Calculated properties

We ran r²SCAN on Mg2Pt2Sn (space group P4/mbm, No. 127) and found that its volume of the unit cell (10 atoms) is 176.8 Å³ and its volume per atom is 17.68 Å³.
We ran HSE12s+SOC on TaTi3Si4 (space group Cmc21, No. 36) and found that its cell volume (32 atoms) is 467.4 Å³.
We ran HSE06 on CsNb3O8 (space group Cmcm, No. 63) and found that its cell volume (Z = 4) is 787.7 Å³.
We ran rigid-ion Morse (force field) on Zn2Ge3O8 (space group C2/m, No. 12) and found that its unit cell volume is 270.2 Å³ and its number of atoms in the cell is 26.
When Pb4Cu4TeSSe4 (space group P-1, No. 2) is calculated with PBEsol, the unit cell volume (14 atoms) is 316.4 Å³.
We ran EAM (force field) on NiPt2Co (space group P4/mmm, No. 123) and found that its volume of the conventional unit cell is 51.00 Å³ and its number of formula units Z is 1.
We ran SevenNet-0 (machine-learned potential) on LaOI (space group P4/nmm, No. 129) and found that its unit cell volume (6 atoms) is 169.7 Å³ and its volume per atom is 28.28 Å³.
We ran r²SCAN on LaSCl (space group P4/nmm, No. 129) and found that its unit-cell volume is 164.5 Å³ and its number of atoms in the cell is 6.
When As3NS3 (space group R3m, No. 160) is calculated with r²SCAN+D4, the unit cell volume (hexagonal axes) is 489.7 Å³ and the number of atoms in the cell is 21.
We ran PBEsol on CoSi (space group Immm) and found that its conventional cell volume is 91.11 Å³, its number of formula units Z is 4 and its volume per atom is 11.39 Å³.
When CrSn3P4 (space group P2/c, No. 13) is calculated with r²SCAN+rVV10, the unit cell volume is 349.4 Å³ and the number of formula units Z is 2.
When MgCd3Hg2S6 (space group P3m1, No. 156) is calculated with SevenNet-l3i5+D3(BJ) (machine-learned potential), the conventional cell volume (Z = 1) is 300.6 Å³.
We ran r²SCAN+D3(BJ) on Re2S2SeTe (space group P3m1, No. 156) and found that its volume of the conventional unit cell is 120.1 Å³, its number of formula units Z is 1 and its volume per atom is 20.01 Å³.
We ran PBE+D3(BJ) on Bi2Te3 (space group R-3m, No. 166) and found that its cell volume (hexagonal axes, 15 atoms) is 502.7 Å³ and its volume per atom is 33.51 Å³.
We ran EAM (force field) on Fe3Ni (space group P4/mmm, No. 123) and found that its cell volume (Z = 1) is 46.65 Å³ and its volume per atom is 11.66 Å³.
We ran PBEsol on Ta4RhNi (space group I422, No. 97) and found that its unit cell volume is 191.6 Å³, its number of atoms in the cell is 12 and its volume per atom is 15.96 Å³.
When SrLi2GeS2Se2 (space group C2, No. 5) is calculated with r²SCAN, the unit-cell volume is 363.0 Å³ and the number of atoms in the cell is 16.
We ran r²SCAN on Sc2AlP3 (space group P-6m2, No. 187) and found that its cell volume V (Z = 1) is 110.0 Å³.
We ran rev-vdW-DF2 on fcc Ir (space group Fm-3m) and found that its volume of the conventional unit cell is 57.54 Å³ and its number of atoms in the cell is 4.
When B20 RuGe (space group P213, No. 198) is calculated with PET-OMat-S (machine-learned potential), the unit-cell volume (Z = 4) is 117.0 Å³.
When Ag2Al2SSe3 (space group C2) is calculated with MACE-MPA-0 (machine-learned potential), the unit cell volume is 391.8 Å³ and the number of formula units Z is 2.
When InGeGaTe3 (space group I4mm, No. 107) is calculated with HSE06, the volume of the unit cell is 335.0 Å³ and the number of formula units Z is 2.
We ran PBE on Ge2Sn (space group I-4m2) and found that its volume of the conventional unit cell (12 atoms) is 334.5 Å³ and its volume per atom is 27.88 Å³.
When α-NaFeO2-type KBiSe2 is calculated with PBEsol, the unit-cell volume (hexagonal axes, Z = 3) is 357.2 Å³.